Calculated properties

Y2Sc2BCl5 [C2/m] was studied in r2SCAN meta-GGA, where its yttrium 4d occupation number per atom equals 1.9, its occupied Y 4d band center relative to the Fermi level equals -2.93 eV, its scandium 3d occupation number per atom equals 1.7, its occupied Sc 3d band center relative to the Fermi level equals -2.79 eV, its boron 2p occupation number per atom equals 2.7 and its occupied B 2p band center relative to the Fermi level equals -1.72 eV.
Within r2SCAN meta-GGA, PdAuSn6 [C2/m] is found to have a palladium 4d occupation number per atom of 9.3, an occupied Pd 4d band center relative to the Fermi level of -3.64 eV, a gold 5d occupation number per atom of 9.5, an occupied Au 5d band center relative to the Fermi level of -5.31 eV, a tin 5s occupation number per atom of 1.6 and an occupied Sn 5s band center relative to the Fermi level of -6.92 eV.
Within r2SCAN meta-GGA, CoPd2 [Pnma] is found to have a cobalt 3d occupation number per atom of 7.5, an occupied Co 3d band center relative to the Fermi level of -2.81 eV, a palladium 4d occupation number per atom of 9.3 and an occupied Pd 4d band center relative to the Fermi level of -3.01 eV.
Within r2SCAN+U, RaCe2Mn2O7 [I4/mmm] is found to have a cerium 5d occupation number per atom of 1.3, an occupied Ce 5d band center relative to the Fermi level of -4.45 eV, a cerium 4f occupation number per atom of 1.1, an occupied Ce 4f band center relative to the Fermi level of -0.73 eV, a manganese 3d occupation number per atom of 5.0 and an occupied Mn 3d band center relative to the Fermi level of -4.33 eV.